formula  space group  functional  result
CrTi$_{23}$O$_{48}$  Pmmm, no. 47  r²SCAN+U  largest atomic moment 1.75 μB; magnetisation 0.00 T; lead of parallel spins over the best other order -2 meV per magnetic atom
PuZn2  Fd-3m  r2SCAN  states at the Fermi level 0.71 per eV per atom
Gd$_2$InSbO$_7$  Imma, no. 74  r2SCAN  effective density of valence states at 300 K 4.9e+19 per cm³; distance to the next valence band of its spin 0.40 eV; distance to the valence top of the other spin 0.00 eV
Ca$_2$AuBi  Fm-3m, no. 225  r²SCAN+rVV10  rms displacement along one axis at 0 K (Ca) 0.056 Å; rms displacement along one axis at 0 K (Au) 0.053 Å; rms displacement along one axis at 0 K (Bi) 0.037 Å